First-principles data

(100) tetragonal Sc4AsSe3 surface in #139 by r2SCAN -> work function Φ 3.0 eV
monoclinic BiCuSnSe3 in #11 by r²SCAN+rVV10 -> ⟨q_Bader⟩(Bi) 1.13 e, ⟨q_Bader⟩(Cu) 0.32 e, ⟨q_Bader⟩(Sn) 0.96 e, ⟨q_Bader⟩(Se) -0.80 e
monoclinic Sr6Au3P in #14 by r2SCAN -> computed band gap in the presence of spin-orbit coupling 0.00 eV
ZrRhSb in F-43m, Te on Sb's site by DD-RSH-CAM (remark: further charges may be stable) -> donor level (+/0) above Ev 1.33 eV, donor level (+/0) below Ec 0.05 eV
hexagonal HfTa3Ga2 in #187, spin-orbit: if heavy by the Boltzmann equation for a metal (on r²SCAN's electron-phonon coupling, with PBEsol's spin-orbit correction) -> resistivity due to electron-phonon scattering at 300 K 57.42 micro-ohm cm, phonon-limited resistivity at 300 K along the most conductive direction (r2SCAN, with any spin-orbit correction) 40.73 micro-ohm cm, resistivity anisotropy ρ_max/ρ_min (r2SCAN, with any spin-orbit correction) 1.77, electron λ_mfp (300 K, r2SCAN, any SOC correction applied) 3.5 nm, τ_Drude (300 K, r2SCAN, SOC-corrected where applicable) 7.0 fs, r2SCAN square-wire resistivity ρ (w = 8 nm, T = 300 K, any SOC correction included) 56.3 micro-ohm cm
trigonal Ce2AgO2S2 in #164 by r2SCAN -> site-resolved magnetic moment (Ce) 0.51 μB, site-resolved magnetic moment (O) -0.03 μB
tetragonal La2Au3InGe4 in #115 by r2SCAN -> Ge 4p PDOS at EF (states/eV/Ge atom) 0.30
tetragonal Y2RuPdC in #123 by r2SCAN -> DOS at the Fermi level 0.51 per eV per atom
cubic V2WMn in #216 by r2SCAN -> ωp 5.22 eV, Fermi-surface rms average of vF 4.99 ×10⁵ m/s, ρλ 10.4 ×10⁻¹⁶ Ω m², transport spin polarization -56 %
Cu2CdGeTe3S in Cm, Co on Cu's site by r²SCAN+rVV10 with HSE06 band edges (remark: further charges may be stable) -> ZPL position for electron capture by a center of charge +1 0.38 eV, E_rel (e⁻ capture at q = +1) 0.14 eV, average phonon energy for electron capture in charge state +1 16 meV, Huang–Rhys factor (lower bound) for electron capture in the +1 charge state 9.0, classical activation energy for non-radiative electron capture by a centre of charge +1 0.10 eV, Eem (radiative e⁻ capture, initial charge +1) 0.24 eV
FeB-type YPt by r2SCAN -> shortest Y–Pt distance 2.88 Å
F-43m ZnTe(100) on I-42d CuInTe2(001), fit 2 by HSE06 (remark: not checked against measurements) -> VBM of ZnTe relative to CuInTe2 -0.51 eV, CBM of ZnTe relative to CuInTe2 0.69 eV
hexagonal KNbS2 in #194 by r2SCAN -> ⟨q_Bader⟩(K) 0.77 e, ⟨q_Bader⟩(Nb) 1.55 e, ⟨q_Bader⟩(S) -1.16 e
monoclinic Ag2ZrSe2S in #12 by r2SCAN -> hole effective mass along the b axis 0.47 m₀, effective mass of holes at an angle of 22° to [101] 1.7 m₀, effective mass of holes at an angle of 28° to [10−1] 7.3 m₀
YPd14Au in P4/mmm by r2SCAN -> Y 4d PDOS at EF (states/eV/Y atom) 0.10, Pd 4d PDOS at EF (states/eV/Pd atom) 1.38, Au 5d PDOS at EF (states/eV/Au atom) 0.21
triclinic potassium orthogermanate in #2 by r2SCAN -> constant-volume specific heat (Cv, 298 K) 0.651 J g⁻¹ K⁻¹
zincblende zinc sulphide, substitutional O on the S site (O_{S}), in the growth regime where the defect forms most readily by r²SCAN with HSE06 band edges -> formation energy (EF = Eg/2) 0.65 eV
trigonal SnNbS3Se in #156 by rVV10 (remark: without LO-TO splitting) -> highest optical phonon frequency at Γ 338 1/cm
monoclinic Na2Cu2S3 in #12 by r2SCAN -> imaginary part of the dielectric constant due to interband transitions at 3 eV 1.6, imaginary part of the dielectric constant due to interband transitions at 5 eV 3.8
tetragonal CaMg3In4 in #123 by r2SCAN -> shortest Mg–In distance 3.07 Å, shortest Ca–In distance 3.24 Å
cubic MnFeGa2 in #225 by PBEsol+DMFT -> highest long-lived on-site d-electron moment in the paramagnetic (PM) phase 2.837 μB, largest equal-time local magnetic moment of any d shell 3.146 μB
tetragonal Ca8SnGeP2 in #139, at 2 GPa by PET-OMat-S (machine-learned potential) -> lowest q = 0 optical phonon frequency ν_opt (minus sign if imaginary) 81.60 1/cm
arsenopyrite-type RuAsS by PBEsol, with the gap widened to HSE06's -> ε∞ (scissor-corrected to the HSE06 gap) 16.6, static dielectric constant ε0 with a scissor correction to the HSE06 gap 24.8
tetragonal Ag4AsSe5 in #79 by r2SCAN -> reflectance (λ = 450 nm) 44 %, reflectance (λ = 550 nm) 35 %, reflectance (λ = 633 nm) 32 %, reflectance (λ = 650 nm) 32 %
hexagonal MgPbS2 in #186 by rVV10 -> electron effective mass m* 0.41 m₀
monoclinic CaAlTaO5 in #15, n-type conduction by r²SCAN with spin–orbit coupling -> highest power factor normalised by the relaxation time at 300 K 18 ×10¹⁰ W/(m K² s), highest power factor normalised by the relaxation time at 600 K 39 ×10¹⁰ W/(m K² s), highest power factor normalised by the relaxation time at 900 K 56 ×10¹⁰ W/(m K² s)
tetragonal Ir3GaAl2 in #123 by r2SCAN -> reflectance (λ = 450 nm) 41 %, reflectance (λ = 550 nm) 43 %, reflectance (λ = 633 nm) 47 %, reflectance (λ = 650 nm) 48 %
tetragonal Hf3ZrO8 in #121 by r2SCAN -> energy separation between the two highest valence bands 0.00 eV
orthorhombic BaCuGa2 in #63 by HSE06 -> mean atomic volume 23 Å³ per atom
MgAg3Sn in Cmcm by r2SCAN -> imaginary part of the dielectric constant due to interband transitions at 0.5 eV 72, imaginary part of the dielectric constant due to interband transitions at 0.75 eV 53, imaginary part of the dielectric constant due to interband transitions at 1 eV 33, imaginary part of the dielectric constant due to interband transitions at 1.25 eV 26, imaginary part of the dielectric constant due to interband transitions at 1.5 eV 25, imaginary part of the dielectric constant due to interband transitions at 2 eV 18
BaCuScTeSe2 in Cmcm by r²SCAN+rVV10 -> electron DOS effective mass 0.94 m₀, effective conduction band density of states (300 K) 2.3e+19 cm⁻³, energy difference between the first and second conduction bands 0.21 eV, hole effective mass 0.44 m₀, m*_DOS,h 0.61 m₀, effective density of states in the valence band at 300 K 1.2e+19 cm⁻³
trigonal BaZrV2O8 in #164 by r2SCAN -> modulus of rigidity 29.7 GPa, E 78.1 GPa, transverse contraction ratio 0.31, calculated density 3.80 g/cm3, incompressibility K 68.3 GPa, universal elastic anisotropy index 0.93